DFT results

Within r2SCAN with spin–orbit coupling, PtYGe2 in Immm (remark: The undoped crystal's own electrons and holes change the coefficient by 10 μV/K or more up to 10²¹ per cm³ at 300 K, up to 10²¹ at 600 K and up to 10²¹ at 900 K, and the second set's often at heavier doping and lower temperature too. Those values hang on the overlap, and on giving electrons and holes the same relaxation time. HSE06 gives these bands no gap) is found to have an undoped c-axis Seebeck coefficient at 300 K of -7 μV K⁻¹, an undoped c-axis Seebeck coefficient at 600 K of -9 μV K⁻¹ and an undoped c-axis Seebeck coefficient at 900 K of -8 μV K⁻¹.

NaCuSe in P4/nmm was studied in r2SCAN with spin–orbit coupling (remark: The undoped crystal's own electrons and holes change the coefficient by 10 μV/K or more up to 10¹⁸ per cm³ at 600 K and up to 10¹⁹ at 900 K, and the second set's often at heavier doping and lower temperature too. Those values, of which some even have their sign reversed, hang on the gap, and on giving electrons and holes the same relaxation time. r2SCAN usually makes a gap too narrow. HSE06 gives these bands a gap of 1.16 eV), where its intrinsic S at 300 K equals -644 μV K⁻¹, its intrinsic S at 600 K equals -318 μV K⁻¹ and its intrinsic S at 900 K equals -213 μV K⁻¹.

TaCu3Se3S in R3m was studied in r2SCAN with spin–orbit coupling, where its intrinsic S at 900 K equals 137 μV K⁻¹.

Within r2SCAN with spin–orbit coupling, Nb2C in Pnma (remark: The undoped crystal's own electrons and holes change the coefficient by 10 μV/K or more up to 10²¹ per cm³ at 300 K, up to 10²¹ at 600 K and up to 10²¹ at 900 K, and the second set's often at heavier doping and lower temperature too. Those values, of which some even have their sign reversed, hang on the overlap, and on giving electrons and holes the same relaxation time. r2SCAN can close a real gap) is found to have an undoped c-axis Seebeck coefficient at 300 K of -29 μV K⁻¹, an undoped c-axis Seebeck coefficient at 600 K of -48 μV K⁻¹ and an undoped c-axis Seebeck coefficient at 900 K of -51 μV K⁻¹.

HgAg2GeTe4 in I-4 was studied in HSE06 with spin–orbit coupling, where its intrinsic S at 300 K equals -424 μV K⁻¹, its intrinsic S at 600 K equals -205 μV K⁻¹ and its intrinsic S at 900 K equals -127 μV K⁻¹.

Within r2SCAN with spin–orbit coupling, stannite-type InZn2CuSe4 (remark: The undoped crystal's own electrons and holes change the coefficient by 10 μV/K or more up to 10¹⁸ per cm³ at 600 K and up to 10¹⁹ at 900 K, and the second set's often at heavier doping and lower temperature too. Those values, of which some even have their sign reversed, hang on the gap, and on giving electrons and holes the same relaxation time. r2SCAN usually makes a gap too narrow. HSE06 gives these bands a gap of 1.37 eV) is found to have an intrinsic S at 600 K of -431 μV K⁻¹ and an intrinsic S at 900 K of -281 μV K⁻¹.

FeTaP in Pnma was studied in r2SCAN with spin–orbit coupling (remark: The undoped crystal's own electrons and holes change the coefficient by 10 μV/K or more up to 10²¹ per cm³ at 300 K, up to 10²¹ at 600 K and up to 10²¹ at 900 K, and the second set's often at heavier doping and lower temperature too. Those values, of which some even have their sign reversed, hang on the overlap, and on giving electrons and holes the same relaxation time. r2SCAN can close a real gap. HSE06 gives these bands no gap), where its intrinsic S at 300 K equals -5 μV K⁻¹, its intrinsic S at 600 K equals -6 μV K⁻¹ and its intrinsic S at 900 K equals -3 μV K⁻¹.

ordered Hf0.5Ti0.5S3 in Pm was studied in r2SCAN with spin–orbit coupling (remark: The undoped crystal's own electrons and holes change the coefficient by 10 μV/K or more up to 10¹⁹ per cm³ at 900 K, and the second set's often at heavier doping and lower temperature too. Those values hang on the gap, and on giving electrons and holes the same relaxation time. r2SCAN usually makes a gap too narrow. HSE06 gives these bands a gap of 1.46 eV), where its Seebeck coefficient along the most conductive principal axis at 600 K without doping equals -151 μV K⁻¹, its Seebeck coefficient along the most conductive principal axis at 900 K without doping equals -51 μV K⁻¹, its thermopower S at 600 K (undoped, direction of second-highest electrical conductivity) equals 490 μV K⁻¹, its thermopower S at 900 K (undoped, direction of second-highest electrical conductivity) equals 340 μV K⁻¹, its S (undoped, third-best conducting axis, 600 K) equals 284 μV K⁻¹ and its S (undoped, third-best conducting axis, 900 K) equals 397 μV K⁻¹.

GaMgY in P-62m was studied in HSE06 with spin–orbit coupling, where its Seebeck coefficient along a at zero doping and T = 300 K equals 4 μV K⁻¹, its Seebeck coefficient along a at zero doping and T = 600 K equals 0 μV K⁻¹, its Seebeck coefficient along a at zero doping and T = 900 K equals -12 μV K⁻¹, its undoped c-axis Seebeck coefficient at 300 K equals -20 μV K⁻¹, its undoped c-axis Seebeck coefficient at 600 K equals -37 μV K⁻¹ and its undoped c-axis Seebeck coefficient at 900 K equals -38 μV K⁻¹.

Within r2SCAN with spin–orbit coupling, NbAs2 in C2/m (remark: The undoped crystal's own electrons and holes change the coefficient by 10 μV/K or more up to 10²⁰ per cm³ at 300 K, up to 10²¹ at 600 K and up to 10²¹ at 900 K, and the second set's often at heavier doping and lower temperature too. Those values, of which some even have their sign reversed, hang on the overlap, and on giving electrons and holes the same relaxation time. r2SCAN can close a real gap. HSE06 gives these bands no gap) is found to have a S (undoped, third-best conducting axis, 300 K) of 35 μV K⁻¹, a S (undoped, third-best conducting axis, 600 K) of 31 μV K⁻¹ and a S (undoped, third-best conducting axis, 900 K) of 28 μV K⁻¹.

In4S3 in Pnnm was studied in HSE06 with spin–orbit coupling, where its Seebeck coefficient along a at zero doping and T = 600 K equals -363 μV K⁻¹, its Seebeck coefficient along a at zero doping and T = 900 K equals -330 μV K⁻¹, its undoped c-axis Seebeck coefficient at 600 K equals -694 μV K⁻¹ and its undoped c-axis Seebeck coefficient at 900 K equals -512 μV K⁻¹.

Zn2TeSe in I-42d was studied in r2SCAN with spin–orbit coupling, where its intrinsic S at 900 K equals -612 μV K⁻¹.

Mg2SnSiAs4 in I-4 was studied in HSE06 with spin–orbit coupling, where its intrinsic S at 900 K equals -420 μV K⁻¹.

Mg2BaGe2 in I4/mmm was studied in r2SCAN with spin–orbit coupling (remark: The undoped crystal's own electrons and holes change the coefficient by 10 μV/K or more up to 10²⁰ per cm³ at 300 K, up to 10²¹ at 600 K and up to 10²¹ at 900 K, and the second set's often at heavier doping and lower temperature too. Those values, of which some even have their sign reversed, hang on the overlap, and on giving electrons and holes the same relaxation time. r2SCAN can close a real gap. HSE06 gives these bands no gap), where its intrinsic S at 300 K equals -1 μV K⁻¹, its intrinsic S at 600 K equals -13 μV K⁻¹ and its intrinsic S at 900 K equals -26 μV K⁻¹.

CuYS2 in P212121 was studied in r2SCAN with spin–orbit coupling (remark: The undoped crystal's own electrons and holes change the coefficient by 10 μV/K or more up to 10¹⁸ per cm³ at 900 K, and the second set's often at heavier doping and lower temperature too. Those values hang on the gap, and on giving electrons and holes the same relaxation time. r2SCAN usually makes a gap too narrow. HSE06 gives these bands a gap of 2.10 eV), where its intrinsic S at 900 K equals -463 μV K⁻¹.

Within r2SCAN with spin–orbit coupling, Bi2Ca2Sr2O in I4/mmm (remark: The undoped crystal's own electrons and holes change the coefficient by 10 μV/K or more up to 10¹⁸ per cm³ at 900 K, and the second set's often at heavier doping and lower temperature too. Those values hang on the gap, and on giving electrons and holes the same relaxation time. r2SCAN usually makes a gap too narrow. HSE06 gives these bands a gap of 0.75 eV) is found to have an intrinsic S at 300 K of -90 μV K⁻¹, an intrinsic S at 600 K of -46 μV K⁻¹ and an intrinsic S at 900 K of -28 μV K⁻¹.

ordered In0.75Al0.25Sb in I-42m was studied in r2SCAN with spin–orbit coupling (remark: The undoped crystal's own electrons and holes change the coefficient by 10 μV/K or more up to 10¹⁸ per cm³ at 600 K and up to 10¹⁹ at 900 K, and the second set's often at heavier doping and lower temperature too. Those values, of which some even have their sign reversed, hang on the gap, and on giving electrons and holes the same relaxation time. r2SCAN usually makes a gap too narrow. HSE06 gives these bands a gap of 0.64 eV), where its Seebeck coefficient along a at zero doping and T = 300 K equals -521 μV K⁻¹, its Seebeck coefficient along a at zero doping and T = 600 K equals -259 μV K⁻¹, its Seebeck coefficient along a at zero doping and T = 900 K equals -205 μV K⁻¹, its undoped c-axis Seebeck coefficient at 300 K equals -502 μV K⁻¹, its undoped c-axis Seebeck coefficient at 600 K equals -243 μV K⁻¹ and its undoped c-axis Seebeck coefficient at 900 K equals -174 μV K⁻¹.

IrP2 in P21/c was studied in r2SCAN with spin–orbit coupling (remark: The undoped crystal's own electrons and holes change the coefficient by 10 μV/K or more up to 10¹⁹ per cm³ at 900 K, and the second set's often at heavier doping and lower temperature too. Those values hang on the gap, and on giving electrons and holes the same relaxation time. r2SCAN usually makes a gap too narrow. HSE06 gives these bands a gap of 1.17 eV), where its Seebeck coefficient along the most conductive principal axis at 600 K without doping equals 481 μV K⁻¹, its Seebeck coefficient along the most conductive principal axis at 900 K without doping equals 262 μV K⁻¹, its thermopower S at 600 K (undoped, direction of second-highest electrical conductivity) equals 463 μV K⁻¹, its thermopower S at 900 K (undoped, direction of second-highest electrical conductivity) equals 3 μV K⁻¹, its S (undoped, third-best conducting axis, 600 K) equals -208 μV K⁻¹ and its S (undoped, third-best conducting axis, 900 K) equals 342 μV K⁻¹.

Cu2CdSnSe2S2 in C2 was studied in HSE06 with spin–orbit coupling, where its Seebeck coefficient along the most conductive principal axis at 600 K without doping equals -484 μV K⁻¹, its Seebeck coefficient along the most conductive principal axis at 900 K without doping equals -317 μV K⁻¹, its thermopower S at 600 K (undoped, direction of second-highest electrical conductivity) equals -450 μV K⁻¹, its thermopower S at 900 K (undoped, direction of second-highest electrical conductivity) equals -278 μV K⁻¹, its S (undoped, third-best conducting axis, 600 K) equals -455 μV K⁻¹ and its S (undoped, third-best conducting axis, 900 K) equals -280 μV K⁻¹.

Within r2SCAN with spin–orbit coupling, ordered CdTe0.2S0.8 in R3m (remark: The undoped crystal's own electrons and holes change the coefficient by 10 μV/K or more up to 10¹⁹ per cm³ at 300 K, up to 10¹⁹ at 600 K and up to 10²⁰ at 900 K, and the second set's often at heavier doping and lower temperature too. Those values, of which some even have their sign reversed, hang on the gap, and on giving electrons and holes the same relaxation time. r2SCAN can close a real gap. HSE06 gives these bands a gap of 0.31 eV) is found to have a Seebeck coefficient along a at zero doping and T = 300 K of 15 μV K⁻¹, a Seebeck coefficient along a at zero doping and T = 900 K of -20 μV K⁻¹, an undoped c-axis Seebeck coefficient at 300 K of -176 μV K⁻¹, an undoped c-axis Seebeck coefficient at 600 K of -186 μV K⁻¹ and an undoped c-axis Seebeck coefficient at 900 K of -186 μV K⁻¹.

Ni4Ti2ZrAs4 in Pm was studied in r2SCAN with spin–orbit coupling (remark: The undoped crystal's own electrons and holes change the coefficient by 10 μV/K or more up to 10²¹ per cm³ at 300 K, up to 10²¹ at 600 K and up to 10²¹ at 900 K, and the second set's often at heavier doping and lower temperature too. Those values, of which some even have their sign reversed, hang on the overlap, and on giving electrons and holes the same relaxation time. r2SCAN can close a real gap. HSE06 gives these bands no gap), where its intrinsic S at 300 K equals -2 μV K⁻¹, its intrinsic S at 600 K equals -2 μV K⁻¹ and its intrinsic S at 900 K equals -2 μV K⁻¹.

Within r2SCAN with spin–orbit coupling, MgB2C2 in Cmce (remark: The undoped crystal's own electrons and holes change the coefficient by 10 μV/K or more up to 10¹⁸ per cm³ at 900 K, and the second set's often at heavier doping and lower temperature too. Those values hang on the gap, and on giving electrons and holes the same relaxation time. r2SCAN usually makes a gap too narrow. HSE06 gives these bands a gap of 1.85 eV) is found to have a Seebeck coefficient along a at zero doping and T = 600 K of -121 μV K⁻¹, a Seebeck coefficient along a at zero doping and T = 900 K of -59 μV K⁻¹, a Sb (undoped, 600 K) of 350 μV K⁻¹, a Sb (undoped, 900 K) of 252 μV K⁻¹, an undoped c-axis Seebeck coefficient at 600 K of -1093 μV K⁻¹ and an undoped c-axis Seebeck coefficient at 900 K of -699 μV K⁻¹.

CdCu2SiSe2S2 in C2 was studied in r2SCAN with spin–orbit coupling (remark: The undoped crystal's own electrons and holes change the coefficient by 10 μV/K or more up to 10¹⁸ per cm³ at 900 K, and the second set's often at heavier doping and lower temperature too. Those values hang on the gap, and on giving electrons and holes the same relaxation time. r2SCAN usually makes a gap too narrow. HSE06 gives these bands a gap of 1.85 eV), where its Seebeck coefficient along the most conductive principal axis at 600 K without doping equals -595 μV K⁻¹, its Seebeck coefficient along the most conductive principal axis at 900 K without doping equals -409 μV K⁻¹, its thermopower S at 600 K (undoped, direction of second-highest electrical conductivity) equals -618 μV K⁻¹, its thermopower S at 900 K (undoped, direction of second-highest electrical conductivity) equals -405 μV K⁻¹, its S (undoped, third-best conducting axis, 600 K) equals -694 μV K⁻¹ and its S (undoped, third-best conducting axis, 900 K) equals -447 μV K⁻¹.

Ba2GeP2 in P21/c was studied in r2SCAN with spin–orbit coupling (remark: The undoped crystal's own electrons and holes change the coefficient by 10 μV/K or more up to 10¹⁸ per cm³ at 600 K and up to 10¹⁹ at 900 K, and the second set's often at heavier doping and lower temperature too. Those values, of which some even have their sign reversed, hang on the gap, and on giving electrons and holes the same relaxation time. r2SCAN usually makes a gap too narrow. HSE06 gives these bands a gap of 0.94 eV), where its Seebeck coefficient along the most conductive principal axis at 600 K without doping equals -398 μV K⁻¹, its Seebeck coefficient along the most conductive principal axis at 900 K without doping equals -277 μV K⁻¹, its thermopower S at 600 K (undoped, direction of second-highest electrical conductivity) equals -584 μV K⁻¹, its thermopower S at 900 K (undoped, direction of second-highest electrical conductivity) equals -446 μV K⁻¹, its S (undoped, third-best conducting axis, 600 K) equals 402 μV K⁻¹ and its S (undoped, third-best conducting axis, 900 K) equals 275 μV K⁻¹.